- intermetallic YHf2Cu6 (space group P6/mmm, hexagonal): r2SCAN Bader partial charge averaged over Y sites 1.53 e, Bader partial charge averaged over Hf sites 1.50 e, Bader partial charge averaged over Cu sites -0.76 e
- intermetallic ScZn2Al (space group Amm2, orthorhombic): r2SCAN ρ × λ (worst axis) 14.3 ×10⁻¹⁶ Ω m²